Computed values

According to r2SCAN, Os-189 Mossbauer data on ZrOsGe (space group P-62m) has an Os Mössbauer isomer shift with respect to the ¹⁸⁹Ir source of 0.34 mm/s. According to r2SCAN, Os-189 Mossbauer data on Tl2PbOsO6 (space group R-3) has an Os Mössbauer isomer shift with respect to the ¹⁸⁹Ir source of -2.19 mm/s.